First-principles data

1. MgY2ScN (P4/mmm): r2SCAN cell volume V (Z = 1) 107.9 Å³, volume per atom 21.59 Å³
2. intermetallic La2Pd2Ag (Cmmm, no. 65): CHGNet 0.3.0 (machine-learned potential) conventional cell volume (10 atoms) 249.0 Å³
3. LuNiBC (P4/nmm, no. 129): r2SCAN cell volume V (Z = 2) 90.79 Å³
4. Cs2AgBiBr6 (cesium silver bismuth bromide) (P4/mmm, no. 123): PET-OMat-S (machine-learned potential) unit cell volume 393.3 Å³, number of formula units Z 1, volume per atom 39.33 Å³
5. intermetallic Pd5In7 (I4mm, no. 107): SevenNet-l3i5 (machine-learned potential) unit cell volume 512.0 Å³, number of atoms in the cell 24, volume per atom 21.33 Å³
6. LiO (C2/m): PBEsol unit-cell volume 70.60 Å³, number of atoms in the cell 8, volume per atom 8.825 Å³
7. D023 TiAl3 (I4/mmm, no. 139): r2SCAN+rVV10 conventional cell volume (Z = 4) 247.3 Å³, volume per atom 15.46 Å³
8. In2PAs (P3m1, no. 156): PBE unit cell volume 112.0 Å³, number of formula units Z 1
9. Ba2ZrSnO6 (P4/mmm): PBE volume of the unit cell 148.8 Å³, number of formula units Z 1
10. Ti4Mo2Si5 (titanium molybdenum silicide) (Ibam, no. 72): r2SCAN unit-cell volume (44 atoms) 638.0 Å³
11. ScIn2GaO6 (scandium indium gallium oxide) (P-6m2, no. 187): PBE cell volume (Z = 1) 126.3 Å³
12. InScO3 (indium scandium oxide) (R-3, no. 148): MACE-MPA-0 (machine-learned potential) volume of the unit cell (hexagonal axes, 30 atoms) 379.0 Å³